Calculated properties

MS1 run on Sr2BaAl (No. 99) finished: conventional cell volume (4 atoms) = 184.4 Å³
LDA run on K2PbZnF6 (Fm-3m) finished: conventional cell volume = 639.2 Å³, number of atoms in the cell = 40, volume per atom = 15.98 Å³
GGA-PBE run on InAl3N2As2 (No. 6) finished: conventional cell volume = 142.7 Å³, number of formula units Z = 1
SevenNet-l3i5 (machine-learned potential) run on Sr2CaBN3 (No. 123) finished: conventional cell volume (7 atoms) = 117.6 Å³
GGA-PBEsol run on CdZn5P4 (P-42m) finished: conventional cell volume = 186.7 Å³, number of formula units Z = 1
r²SCAN-L run on Zn9Ni2Au (No. 123) finished: conventional cell volume = 163.8 Å³, number of atoms in the cell = 12
GGA-PBEsol run on Rb2WI6 (No. 225) finished: conventional cell volume (Z = 4) = 1414 Å³
r²SCAN run on Ir4Bi4TeSe3 (No. 146) finished: conventional cell volume (hexagonal axes) = 788.6 Å³, number of formula units Z = 3
r²SCAN run on Ra2GaPaO6 (No. 225) finished: conventional cell volume = 606.0 Å³, number of atoms in the cell = 40
r²SCAN run on cerium zirconate pyrochlore finished: conventional cell volume (Z = 8) = 1242 Å³, volume per atom = 14.11 Å³
PET-OMAD-S (machine-learned potential) run on InAlO3 (No. 8) finished: conventional cell volume (Z = 4) = 222.5 Å³
GGA-PBEsol run on CaLa2AgAu5 (No. 38) finished: conventional cell volume = 412.3 Å³, number of formula units Z = 2
r²SCAN run on Sr24Ca7GeO32 (No. 160) finished: conventional cell volume (hexagonal axes, 192 atoms) = 3166 Å³, volume per atom = 16.49 Å³
r²SCAN+rVV10 run on KIr2Sb2 (No. 139) finished: conventional cell volume = 247.1 Å³, number of formula units Z = 2
PET-OMat-S (machine-learned potential) run on MgMoF6 (No. 194) finished: conventional cell volume (16 atoms) = 227.9 Å³, volume per atom = 14.25 Å³
SevenNet-l3i5 (machine-learned potential) run on ScCoH6 (No. 166) finished: conventional cell volume (hexagonal axes) = 159.6 Å³, number of atoms in the cell = 24